Computed values

| Formula | Method | Work of separation [J/m²] | Shortest distance across [Å] | Interface dipole [eV] |
|---|---|---|---|---|
| SrNiF6 (10-10) on a SnO2 (110) substrate | r²SCAN+rVV10 | 0.666 | 2.12 | -0.415 |